Simulation summary

Compound, Symmetry, Case, Functional, Remark, Result
cubic Ti3AlH3, "Pm-3n, #223", -, r²SCAN, the magnetic order is undecided, net magnetic moment 0.2 μB/atom
MgBr2 (0001) on trigonal La2O3 (0001), -, -, r2SCAN+rVV10, -, work of separation 0.324 J/m²; shortest distance across 3.45 Å; interface dipole -0.478 eV
trigonal Ca3Bi2 (calcium bismuthide), "P-3m1, #164", -, r2SCAN+rVV10, -, vibrational free energy (50 K) 20 meV/atom; vibrational free energy (100 K) 13 meV/atom; vibrational free energy (200 K) -15 meV/atom; vibrational free energy (298 K) -55 meV/atom; vibrational free energy (600 K) -221 meV/atom; vibrational free energy (1000 K) -501 meV/atom
Ca2CuAlO5, Ima2, -, r²SCAN, -, quadrupole coupling size (Cu) 22.3 MHz; highest NQR line (Cu) 11.3 MHz; field gradient Vzz (Al) -1.88 ×10²¹ V/m²; field gradient's asymmetry (Al) 0.11; quadrupole coupling size (Al) 6.68 MHz; highest NQR line (Al) 2.00 MHz
Mn3PdS6, R-3, -, r²SCAN, -, plasma frequency 1.47 eV; rms Fermi velocity 2.62 ×10⁵ m/s; resistivity times mean free path 62.8 ×10⁻¹⁶ Ω m²; lowest plasma frequency 0.81 eV; highest plasma frequency 1.71 eV; resistivity times mean free path along best axis 47.1 ×10⁻¹⁶ Ω m²
Fm-3m Pb(111) on Fm-3m GeTe(100), -, -, r2SCAN+rVV10 with HSE06 band edges, this method failed a lab check: a barrier's change between two metals on one substrate, electron barrier 0.112 eV; hole barrier 0.170 eV
hexagonal KLiS, "P63/mmc, #194", "Cl atom occupying a S lattice site, site fraction 1/8", r²SCAN, -, substitution energy 1.3 eV
tetragonal Cu3AsO4, "I-42m, #121", -, r²SCAN, -, absorption of a small sphere in water (400 to 700 nm) 13 μm²/μm³; absorption of a small sphere in water (700 to 1350 nm) 9.7 μm²/μm³